Task: estimate the strained cells' levels (r2SCAN, without spin-orbit coupling) result for Lu₂MoO₆ in C2/c, No. 15.
Answer: conduction-band deformation potential 1.5 eV